First-principles data

CaTiB4 (space group P6/mmm)
functional: r2SCAN-L
unit cell volume (Z = 1): 60.86 Å³

V2Se9 (space group C2/c)
functional: r2SCAN+rVV10
conventional cell volume (Z = 4): 1083 Å³

lithium silver fluoride (Li2AgF4) (space group #15)
functional: DFT (r2SCAN)
unit cell volume: 305.5 Å³
number of atoms in the cell: 28

WRuIr2Pt intermetallic (space group #11)
functional: DFT (r2SCAN)
cell volume: 578.8 Å³
number of atoms in the cell: 40
volume per atom: 14.47 Å³

MnFeSi2 (space group P21)
functional: DFT (r2SCAN)
unit cell volume (8 atoms): 90.88 Å³

ScZrSi2Sb2 (space group P4mm)
functional: PET-MAD-S 1.6 (machine-learned potential)
cell volume (6 atoms): 123.8 Å³
volume per atom: 20.63 Å³

zinc silicate (Zn2SiO4) (space group #121)
functional: DFT (r2SCAN)
volume of the conventional unit cell (Z = 2): 171.9 Å³

SrLi (space group Pm-3m)
functional: DFT (r2SCAN)
conventional cell volume (Z = 1): 77.98 Å³

BaLa2ZnS5 (space group I4/mcm)
functional: DFT (r2SCAN)
unit-cell volume (36 atoms): 876.2 Å³

barium silver oxide (Ba3Ag2O5) (space group #71)
functional: DFT (r2SCAN)
cell volume V: 352.2 Å³
number of formula units Z: 2

Mo2AlRh intermetallic (space group #25)
functional: PET-OMat-S (machine-learned potential)
volume of the unit cell (Z = 1): 60.11 Å³

Nb2Co intermetallic (space group #140)
functional: optB88-vdW
conventional cell volume (12 atoms): 186.9 Å³